Q: What does r²SCAN give for MgZr2Ag (P4/mmm)?
A: The mass that the first step takes up as H2 is 0.64 %.

Q: What does r2SCAN+rVV10 give for Li2PuBr6 (P-31m, #162)?
A: The volume is 28.0 Å³ per atom.

Task: estimate the r²SCAN result for UPtGa (P-62m, #189).
Answer: highest phonon frequency 193 cm-1, mean phonon frequency 112 cm-1, Debye temperature of the mean phonon frequency 214 K, widest phonon gap 11 cm-1, zero point energy 20.8 meV/atom and isochoric specific heat at 298 K 0.145 J/(g K)

Q: What does r2SCAN+rVV10 give for GaN (100) [F-43m] covered by Au (100) [Fm-3m]?
A: The shortest distance across is 2.13 Å and the interface dipole is -2.07 eV.

Task: estimate the r2SCAN+rVV10 with HSE06 band edges result for R-3m PtCoO2(0001) on R-3m Ba3As2O8(0001) (remark: this method failed a lab check: a barrier's change between two metals on one substrate).
Answer: electron barrier 0.734 eV and hole barrier 5.54 eV

Task: estimate the PBEsol result for TaNbPt4 (P-3m1, #164).
Answer: volume 16.2 Å³ per atom

Q: What does r²SCAN give for LiCo6Ge6 (P6/mmm, #191)?
A: The elastic constant (C11) is 290 GPa, the elastic constant (C12) is 86.2 GPa, the elastic constant (C13) is 109 GPa, the elastic constant (C33) is 381 GPa and the elastic constant (C44) is 102 GPa.

Task: estimate the r2SCAN+rVV10 with dielectric-dependent hybrid r2SCAN band edges result for AgAlSe2 (110) [I-42d] covered by MgSiAs2 (110) [I-42d], lattice match 2 (remark: this method missed its lab check).
Answer: valence offset (film less substrate) 0.76 eV and conduction offset (film less substrate) -0.04 eV

Task: estimate the SevenNet-0 (machine-learned potential) result for the point defect Na_Sn in delta-AuSn (1-in-16 replacement).
Answer: substitution energy -0.59 eV

Task: estimate the r2SCAN+D3(BJ) result for Sn2PtS3Se3 (P3m1, #156).
Answer: volume 23.0 Å³ per atom

Task: estimate the r2SCAN+U result for barium cuprate (Pnma, #62).
Answer: largest atomic moment 0.57 μB, magnetisation 0.00 T and lead of parallel spins over the best other order -2.9 meV per magnetic atom

Q: What does r²SCAN give for Ag2CdSiTe3Se (P1, #1)?
A: The shear modulus is 14 GPa and the Young's modulus is 38 GPa.

Task: estimate the HSE06 result for La2VO5 (Pnma).
Answer: computed least direct gap 3.07 eV, density 5.55 g/cm³ and energy above competing phases -5 meV/atom

Q: What does r2SCAN+rVV10 with HSE06 band edges give for Al2TiO5 (010) [Cmcm] covered by AlAs (110) [F-43m]?
A: The valence offset (film less substrate) is 3.32 eV and the conduction offset (film less substrate) is 0.583 eV.

Q: What does r2SCAN+U give for Rb2VO3 (Cmcm, #63)?
A: The energy above hull is 20 meV/atom and the density is 4.39 g/cm³.

Q: What does RPBE give for the (111) surface of L12 ScGa3 (Pm-3m)?
A: The adsorption energy of H by RPBE is 0.11 eV, the adsorption energy of OH by RPBE is -0.55 eV and the adsorption energy of H less that of OH by RPBE is 0.66 eV.